DFT results

Compound & Symmetry & Theory & Result \\
\hline
TiNbCu$_{4}$Al$_{2}$ & Pmm2 & r²SCAN & calculated density 6.706 g/cm^3; average distance from each atom to its closest neighbor 2.636 angstrom; lattice parameter along the a axis 3.750 angstrom; cell parameter along the b axis 3.811 angstrom; cell length c 7.778 angstrom; mean bond length between the Cu site and its 12 nearest neighbours 2.683 angstrom \\
TlTmIn2Cl6 & R-3 & r2SCAN+rVV10 & electron eff. mass (ab plane) 1.4 m0; electron effective mass along c 0.44 m0 \\